Computed values

At the r2SCAN + spin-orbit coupling level, n-type conduction in tetragonal TbSF (P4/nmm, No. 129) shows a maximum PF/τ at 300 K of 3.1 ×10¹⁰ W/(m K² s), a maximum PF/τ at 600 K of 8.7 ×10¹⁰ W/(m K² s) and a maximum PF/τ at 900 K of 16 ×10¹⁰ W/(m K² s). At the r²SCAN level, TaW (Cmme) shows a bulk elastic modulus of 253 GPa. According to r2SCAN+rVV10, tetragonal K5Fr2O2Cl3 (I4/mmm, No. 139) has a conduction-band effective mass of 0.43 m0. At the r2SCAN+rVV10 level, monoclinic PH5I2 (Cm, No. 8) shows a nearest-neighbour bond length d(P–H) of 1.39 Å and a nearest-neighbour bond length d(H–I) of 1.86 Å.